DFT results

We ran r2SCAN on an YSi/Si(111) stack, with interfacial Er and found that its specific interfacial energy is 0.24 J/m2. When tetragonal YSb2 (P4/nmm) (on the lattice of USb2) is calculated with HSE06, the density of states within about 0.4 eV of the Fermi energy is 0.562 states/eV per atom. When orthorhombic ordered TiI0.5Br0.5Cl (Pmn21) is calculated with r2SCAN+U+rVV10, the Curie-Weiss temperature θ_CW is -127 K. When tetragonal PtRh4Mg5 (P4/mmm) is calculated with r2SCAN, the plasma energy ħω_p is 6.04 eV, the r.m.s. Fermi speed is 7.38 ×10⁵ m/s, the ρ_0λ product is 10.2 ×10⁻¹⁶ Ω m², the minimum plasma energy ħω_p is 4.80 eV, the largest principal plasma frequency is 6.57 eV and the ρ × λ (best axis) is 8.39 ×10⁻¹⁶ Ω m².